1. NbPd4In (C2/m): r2SCAN elastic constant C46 -18.2 GPa
2. BaYAgSeS2 (Cmcm): r²SCAN+rVV10 magnitude of the S quadrupole coupling constant 8.38 MHz, frequency of the uppermost S NQR line 4.25 MHz
3. sodium silver copper chloride Na2AgCuCl5 (Cmc2_1): r²SCAN+U average Bader volume of Na 10.0 Å³, average Bader volume of Ag 18.7 Å³, average Bader volume of Cu 13.6 Å³, average Bader volume of Cl 30.9 Å³
4. intermetallic Zr6Ir7Al16 (Fm-3m): r2SCAN logarithmic volume derivative of the magnetic moment -0.74, bulk modulus (K) 169 GPa
5. P6_3/mmc Ti2AlN(0001) on a F-43m AlSb(111)B substrate, lattice match 2: r²SCAN+rVV10 (remark: this method failed a lab check: work of separation) work of separation per unit area 3.50 J/m²
6. silver zinc fluoride AgZn3F8 (Cm): HSE06 magnitude of the largest Ag magnetic moment within atomic spheres 0.59 μ_B, magnitude of the largest F magnetic moment within atomic spheres 0.15 μ_B
7. YPo (Fm-3m), (10-10) surface, slab thickness = 3.8 Å: r2SCAN vacuum work function 3.77 eV
8. Mg4Pd3Cu (R-3m): r2SCAN formation energy -0.55 eV/atom